* tetragonal Ti5Te4 (titanium telluride) (space group I4/m): GGA-PBEsol magnetic moment per formula unit 0.00 μB
* hexagonal HoFe2Al intermetallic (space group P63/mmc): r2SCAN meta-GGA (remark: 4f moments left out) magnetic moment per formula unit 0.00 μB
* NaTiMn2F10 (space group Fdd2): r2SCAN meta-GGA (remark: another spin order may be lower) total spin moment per formula unit 9.00 μB
* orthorhombic NaMnF5 (sodium manganese fluoride) (space group Immm): HSE06 hybrid DFT magnetic moment per formula unit 0.00 μB
* Cr2Fe4Ge (space group R-3m): r2SCAN meta-GGA total magnetic moment per formula unit 0.00 μB
* Ti3OsIr (space group P4mm): GGA-PBEsol magnetic moment per formula unit 0.00 μB
* monoclinic Tl2CrPuS4 (thallium chromium plutonium sulfide) (space group P2/m): r2SCAN meta-GGA total magnetic moment per formula unit 8.0 μB
* tetragonal Hf4NbTe2 (hafnium niobium telluride) (space group I4/mmm): r2SCAN+rVV10 total magnetic moment per formula unit 0.00 μB
* orthorhombic Cs3SCl (space group Pnma): r2SCAN meta-GGA magnetic moment 0.00 μB per formula unit
* monoclinic Ta3NbW intermetallic (space group C2/m): r2SCAN meta-GGA magnetic moment 0.00 μB per formula unit
* tetragonal Ir2RhCo4Ni intermetallic (space group P4/mmm): vdW-DF-C09 total spin moment 4.04 μB/formula unit
* tetragonal Be2AlPN4 (space group I-4): r2SCAN meta-GGA net moment per formula unit 0.00 μB
* orthorhombic LiHgCd2 intermetallic (space group Cmcm): r2SCAN meta-GGA magnetic moment 0.00 μB/formula unit
* La2NS (space group R-3m): r2SCAN meta-GGA magnetic moment 0.00 μB/formula unit
* cubic Fe7Ni intermetallic (space group Im-3m): r2SCAN meta-GGA total magnetic moment 19.63 μB per formula unit
* Hf2Al3Ge3 (space group P-4m2): r2SCAN meta-GGA magnetic moment 0.00 μB per formula unit